crystal & space group & functional & result \\
\hline
TiNb3S6 & P6_322, No. 182 & r2SCAN meta-GGA & nearest neighbours (Nb–S) 2.48 Å; nearest neighbours (Ti–S) 2.48 Å \\
PbAsF5 & P1 & r2SCAN meta-GGA & nearest neighbours (As–F) 1.76 Å; nearest neighbours (Pb–F) 2.41 Å \\